Calculated properties

tetragonal MgIr<sub>2</sub>Sn in P4/mmm | DFT-r2SCAN | volume of the conventional unit cell: 63.36 Å³ | number of formula units Z: 1
monoclinic WMoSiGe<sub>3</sub> in Cm | DFT-HSE06 | volume of the conventional unit cell: 173.9 Å³ | number of formula units Z: 2
hexagonal La2O3 in P-3m1 | DFT-HSE06 | volume of the conventional unit cell (5 atoms): 81.65 Å³
orthorhombic Ca<sub>2</sub>RhCuGa in Imm2 | HISS | volume of the conventional unit cell (Z = 2): 210.5 Å³
triclinic CaNb<sub>4</sub>Pd<sub>2</sub> in P1 | DFT-r2SCAN | volume of the conventional unit cell: 1418 Å³ | number of atoms in the cell: 77
Ge3N4 in I-43d | DFT-r2SCAN | volume of the conventional unit cell: 315.3 Å³ | number of formula units Z: 4
orthorhombic Ga<sub>5</sub>NP<sub>4</sub> in Imm2 | GFN1-xTB (tight binding) | volume of the conventional unit cell: 409.7 Å³ | number of atoms in the cell: 20 | volume per atom: 20.48 Å³
hexagonal NbIr<sub>3</sub> in P6<sub>3</sub>/mmc | DFT-HSE06 | volume of the conventional unit cell: 116.8 Å³ | number of formula units Z: 2